| crystal | space group | functional | result |
|---|---|---|---|
| GaPd2Y3 | P4/mmm, no. 123 | r2SCAN+SOC | unit-cell volume (Z = 1) 131.5 Å³; volume per atom 21.91 Å³ |
| In9Al2GaSe12 | P31m | MACE-MPA-0+D3(BJ) (machine-learned potential) | volume of the conventional unit cell (24 atoms) 692.7 Å³ |
| Bi2AgKSe4 | R-3m, no. 166 | r²SCAN | unit cell volume (hexagonal axes) 663.1 Å³; number of atoms in the cell 24; volume per atom 27.63 Å³ |
| monoclinic GaTe | C2/m | vdW-DF3-opt2 | volume of the conventional unit cell (Z = 12) 727.9 Å³; volume per atom 30.33 Å³ |
| ZnSiBi2 | I-42d, no. 122 | SevenNet-0 (machine-learned potential) | unit cell volume (16 atoms) 503.9 Å³ |
| In5GaP2As4 | Pm | MACE-MPA-0 (machine-learned potential) | conventional cell volume (12 atoms) 331.5 Å³; volume per atom 27.63 Å³ |
| ZnAuLa2Ge2 | P-6m2, no. 187 | SOGGA | cell volume 135.8 Å³; number of atoms in the cell 6 |
| Ag8Cd | I4/mmm | r²SCAN | unit cell volume 315.7 Å³; number of atoms in the cell 18; volume per atom 17.54 Å³ |
| Zr2RuSi | P63/mmc | PET-MAD-S 1.6 (machine-learned potential) | conventional cell volume (Z = 2) 153.0 Å³ |
| Y7AsS5 | Cmcm, no. 63 | r²SCAN | unit cell volume (Z = 4) 1161 Å³ |
| CoAl | P-6m2, no. 187 | GGA-PBEsol | unit cell volume (2 atoms) 23.79 Å³ |
| Al2RuZr6 | P-62m, no. 189 | r²SCAN | volume of the unit cell (Z = 1) 185.8 Å³ |